Simulation summary

DFT-r2SCAN run on tetragonal VMoPt (P4/mmm) finished: density = 12.63 g/cm3, decomposition energy (negative if stable) = 304 meV atom⁻¹, cohesive energy E_c = 5.48 eV/atom, density of states at the Fermi energy = 0.91 per eV per atom
DFT-r2SCAN run on tetragonal FeBe (P4/mmm) finished: formation energy = -0.10 eV/atom
r2SCAN solubilities by mass action, with pair-diffusion equations run on 30 nm Ge with [Sb] = 2×10¹⁹ cm⁻³ on a background of [Ga] = 1×10¹⁶ cm⁻³ (anneal: 780 °C, 0.0135 s) finished: surface active concentration C_act = 1.23 10¹⁹ cm⁻³
DFT-r2SCAN run on rock-salt ScAs (Fm-3m), under an applied pressure of 8 GPa finished: electronic density of states near the Fermi level (within about 0.2 eV) = 0.112 states/eV per atom, polarization-averaged intraband plasma energy = 3.021 eV, product of resistivity and electron mean free path, averaged over directions = 42.42 10⁻¹⁶ Ω m²